Simulation summary

compound & symmetry & theory & conventional cell volume (6 atoms) [Å³] \\
\hline
NbWB & No. 11 & PET-MAD-S 1.6 (machine-learned potential) & 77.63 \\